Calculated properties

With r2SCAN meta-GGA, we obtain for CaAgP3O9 (#2) a bulk modulus K of 66 GPa. Calculations on the (100) orthorhombic Sc2Mo3O12 surface with r2SCAN meta-GGA yield a VBM depth below vacuum of 8.5 eV. Calculations on Mn3Pd2Ni (#74) with PET-OMat-S (machine-learned potential) (remark: without LO-TO splitting) yield a top zone-centre optical mode of 230 cm^-1. With r2SCAN + SOC, we obtain for SrZrN2 (#166) a hole-band spin splitting of 0.00 meV, a VB spin-splitting coefficient α of 0.00 eV Å, a spin splitting ΔCB of 0.00 meV and a k-linear conduction-band spin-splitting coefficient of 0.00 eV Å. Calculations on Mg7In12Ga (#148) with r2SCAN meta-GGA yield an electric field gradient Vzz at Ga of 5.94 ×10²¹ V/m², a (Vxx − Vyy)/Vzz at the Ga site of 0.00, a magnitude of e²qQ/h at the Ga site of 24.6 MHz and a frequency of the uppermost Ga NQR line of 12.3 MHz. Calculations on the (105) ordered MgSe0.8S0.2 surface (#71) with r2SCAN meta-GGA yield a VBM depth below vacuum of 5.6 eV. Calculations on Na3Sc3PuS8 (#166) with r2SCAN meta-GGA yield a ΔE_hull of 30 meV per atom, an atomization energy per atom of 4.76 eV per atom, a ρ_calc of 3.54 g/cc and an energy of formation including the spin-orbit interaction of -1.958 eV per atom. Calculations on ordered Cd0.5Zn0.5SiAs2 (#82) with r2SCAN meta-GGA yield an average self-force constant of Cd of 105 N/m, an average self-force constant of Zn of 92 N/m, an average self-force constant of Si of 204 N/m and an average self-force constant of As of 175 N/m. With HSE06 hybrid DFT, we obtain for Fr4PuO5 (I4) a calculated direct gap Eg^dir of 3.11 eV. Calculations on K2LaInI6 (#146) with r2SCAN+rVV10 yield a La–I nearest-neighbor distance of 3.16 Å, an In–I nearest-neighbor distance of 3.36 Å and a K–I nearest-neighbor distance of 3.45 Å. Calculations on TiTcO4 (#113) with r2SCAN+U yield a G of 104 GPa and a Young's modulus E of 274 GPa. Calculations on Tl2AsHSe4 (#1) with r2SCAN+rVV10 yield an E_form of -0.2 eV per atom. Calculations on a neutral Se vacancy defect (VSe) (next to 4 Pb and 2 Sn) in PbSnSeTe (#25) (32-atom cell, from the pure elements) with r2SCAN meta-GGA yield a formation energy of 2.3 eV. With r2SCAN+U shifted to the HSE06 gap, we obtain for Na5Ni6O12 (#1) a calculated offset of the absorption onset above the band gap of 0.19 eV, a direct optical absorption onset E_onset at 10 μm⁻¹ of 3.44 eV, a direct absorption coefficient at 589 nm of 0.93 per μm and an ideal solar conversion efficiency of a 0.5 micron thick PV cell without phonon-assisted absorption of 18.6 %. With r2SCAN meta-GGA, we obtain for Ba3Pd4P4 (C2/m) an elastic tensor component C11 of 136 GPa, an elastic tensor component C12 of 69.9 GPa, an elastic tensor component C13 of 51.5 GPa, an elastic tensor component C22 of 134 GPa, an elastic tensor component C23 of 53.4 GPa and an elastic tensor component C33 of 84.1 GPa. Calculations on P21/m Nb2Se3(10-1) on Fm-3m Cu(110) with r2SCAN+rVV10 yield a work per unit area to separate the interface into two free surfaces of 1.41 J m⁻², a minimum distance across the interface d_min of 2.34 Å and a contact potential difference Φ(film) − Φ(substrate) of 0.258 eV. Calculations on Rb2AgHoF6 (P4/mcc) with r2SCAN meta-GGA (remark: doubtful: it includes the strain energy of another functional's geometry) yield an E_form of -3.2 eV per atom. Calculations on Ir3In2S2 (#166) with r2SCAN meta-GGA yield a calculated electronic band gap Eg with SOC included of 0.00 eV. With r2SCAN meta-GGA, we obtain for Mg2AgN (Cmcm) a mean Bader charge on magnesium atoms of 1.65 e, a mean Bader charge on silver atoms of -0.87 e and a mean Bader charge on nitrogen atoms of -2.43 e. With r2SCAN+rVV10, we obtain for ordered Cs0.5Rb0.5AgI2 (#23) a ΔE_hull of 65 meV per atom, an atomization energy per atom of 2.68 eV per atom, a ρ_calc of 4.68 g/cc and an energy of formation including the spin-orbit interaction of -0.947 eV per atom. Calculations on MgMnRuGa (#216) with r2SCAN meta-GGA yield a real part of the dielectric constant at a wavelength of 633 nm of 3.0 and an imaginary part of the dielectric function at 633 nm of 23. With HSE06 hybrid DFT, we obtain for PdPtSb2 (#164) (remark: doubtful) a ⟨vF⟩ of 7.942 10⁵ m/s. Calculations on CoRh6Pd (#12) with r2SCAN meta-GGA yield a mean Bader charge on cobalt atoms of 0.49 e, a mean Bader charge on rhodium atoms of -0.07 e and a mean Bader charge on palladium atoms of -0.10 e. With r2SCAN + SOC, we obtain for RbHSO4 (#14) a hole-band spin splitting of 0.00 meV, a VB spin-splitting coefficient α of 0.00 eV Å, a spin splitting ΔCB of 0.00 meV and a k-linear conduction-band spin-splitting coefficient of 0.00 eV Å.